Computed values

r²SCAN predicts that orthorhombic In2GaAsSb2 in Imm2 has a volume of the conventional unit cell (Z = 2) of 299.6 Å³.